| compound | symmetry | theory | result |
|---|---|---|---|
| LaAuZn2 | Cmcm | PBEsol | volume of the unit cell (Z = 4) 317.6 Å³ |
| ordered Cd$_{0.5}$Hg$_{0.5}$Se | R3m | HISS | volume of the unit cell (hexagonal axes) 687.4 Å³; number of atoms in the cell 24 |
| Si3GeO8 | C2 | PBEsol | volume of the unit cell (24 atoms) 349.1 Å³ |
| GeLiNaPbS$_{4}$ | I$\bar{4}$ | PBEsol | volume of the unit cell 344.2 Å³; number of formula units Z 2 |
| Br$_{5}$Cu$_{4}$Rb | F$\bar{4}$3m | HSEsol | volume of the unit cell (40 atoms) 1067 Å³; volume per atom 26.68 Å³ |
| CaCo2CP | Cmcm | r2SCAN | volume of the unit cell (Z = 4) 249.2 Å³ |
| AlEuP$_{2}$Zn | Cm | PBE | volume of the unit cell (10 atoms) 198.4 Å³; volume per atom 19.84 Å³ |
| AgPb3 | I4/mmm | PBE | volume of the unit cell 229.3 Å³; number of atoms in the cell 8 |
| Li$_{2}$Nb$_{6}$O$_{30}$Ti$_{7}$ | P3 | PBEsol | volume of the unit cell (Z = 1) 529.1 Å³ |
| AlGa$_{2}$Sb$_{5}$Y$_{2}$ | R3m | r2SCAN | volume of the unit cell (hexagonal axes) 1014 Å³; number of atoms in the cell 30 |
| KP7 | P21/m | r²SCAN+rVV10 | volume of the unit cell (16 atoms) 425.4 Å³ |
| copper aluminate spinel | - | HSEsol | volume of the unit cell 516.9 Å³; number of atoms in the cell 56 |
| nickel tungstate | P2$_{1}$/c | r²SCAN+U | volume of the unit cell (Z = 2) 131.0 Å³ |
| TaW | Cmmm | MACE-MPA-0 (machine-learned potential) | volume of the unit cell 67.95 Å³; number of atoms in the cell 4 |
| AlCo$_{2}$Nb | P4/mmm | r2SCAN | volume of the unit cell (4 atoms) 50.30 Å³; volume per atom 12.57 Å³ |
| Mn$_{2}$O$_{4}$Zr | P4$_{3}$22 | PBE+U | volume of the unit cell 368.8 Å³; number of atoms in the cell 28 |